DFT results

BaNb2Co2As4 in P-6m2
functional: r2SCAN meta-GGA
cell volume: 188.8 Å³
number of formula units Z: 1

Hf4As2Te3 in R3m
functional: r2SCAN+rVV10
cell volume (hexagonal axes, Z = 3): 645.8 Å³

Ti4Te3SeH4I4 in R3m
functional: r2SCAN+rVV10
cell volume (hexagonal axes, Z = 3): 977.2 Å³

Pu2SOCl2 in P-4m2
functional: GGA-PBEsol
cell volume: 123.2 Å³
number of atoms in the cell: 6
volume per atom: 20.53 Å³

Cs2SeTeS in Cc
functional: GGA-PBEsol
cell volume (20 atoms): 763.1 Å³
volume per atom: 38.15 Å³

NaAgIn2S4 in R-3m
functional: r2SCAN+rVV10
cell volume (hexagonal axes, 24 atoms): 482.9 Å³

C14 ZrAl2 in P63/mmc
functional: HSEsol+SOC
cell volume (12 atoms): 207.0 Å³

CrO(PO4) in P-1
functional: r2SCAN+U+rVV10
cell volume: 343.0 Å³
number of formula units Z: 4

Mg2CdCu4O7 in R3m
functional: GGA-PBEsol
cell volume (hexagonal axes): 501.1 Å³
number of formula units Z: 3

AgPb2Nb3O10 in I4_1/amd
functional: r2SCAN meta-GGA
cell volume (128 atoms): 1778 Å³

TiNbC2 in P4/mmm
functional: PET-OMat-S (machine-learned potential)
cell volume: 43.43 Å³
number of atoms in the cell: 4

geikielite (magnesium titanate) in R-3
functional: GGA-PBEsol
cell volume (hexagonal axes, 30 atoms): 306.1 Å³

Cd2MnS2Se in P3m1
functional: SevenNet-l3i5 (machine-learned potential)
remark: not the ground state
cell volume: 156.4 Å³
number of formula units Z: 1

dimorphite (tetraarsenic trisulfide) in Pnma
functional: r2SCAN+rVV10
cell volume (Z = 4): 730.0 Å³

MgZnO2 in P-4m2
functional: GGA-PBEsol
cell volume: 47.39 Å³
number of formula units Z: 1

ScPtCd in I4mm
functional: GGA-PBEsol
cell volume: 108.2 Å³
number of atoms in the cell: 6
volume per atom: 18.04 Å³

KFe2Al3Si2O10(OH)2 in P1
functional: r2SCAN meta-GGA
cell volume (Z = 1): 249.0 Å³

PrNi4B in P6/mmm
functional: r2SCAN meta-GGA
cell volume (12 atoms): 153.1 Å³

MgPH in C2
functional: r2SCAN meta-GGA
cell volume: 207.5 Å³
number of atoms in the cell: 12
volume per atom: 17.29 Å³

BaRuInGa2 in P4/mmm
functional: r2SCAN meta-GGA
cell volume (Z = 1): 121.6 Å³

AgNi4Se8 in F-43m
functional: r2SCAN meta-GGA
cell volume: 1053 Å³
number of formula units Z: 4

Ag4Al3 in Cm
functional: GGA-PBEsol
cell volume (14 atoms): 228.4 Å³

CdZnHg2STe3 in Amm2
functional: PET-OMat-S (machine-learned potential)
cell volume: 515.4 Å³
number of formula units Z: 2
volume per atom: 32.21 Å³

Mg5Al in P1
functional: r2SCAN meta-GGA
cell volume: 127.8 Å³
number of atoms in the cell: 6